In4HgTe3 (Fmmm) by PBEsol => cell volume V 924.5 Å³, number of formula units Z 4
BaMg2InGa (Fmm2) by LDA => cell volume V (Z = 4) 519.2 Å³, volume per atom 25.96 Å³
Sc2C (R-3m) by r²SCAN => cell volume V (hexagonal axes, Z = 3) 159.5 Å³
ScNi4Sb (F-43m) by LDA => cell volume V (24 atoms) 307.7 Å³
RbCsAg2Te2 (C2/m) by PET-OMAD-S (machine-learned potential) => cell volume V 417.2 Å³, number of formula units Z 2
GaVC2 (P63mc) by PET-OMat-S (machine-learned potential) => cell volume V 96.80 Å³, number of atoms in the cell 8
IrCoGeSi (P21) by MACE-MPA-0 (machine-learned potential) => cell volume V (Z = 2) 102.9 Å³
GaBiSSe3 (P1) by r²SCAN => cell volume V 188.4 Å³, number of formula units Z 1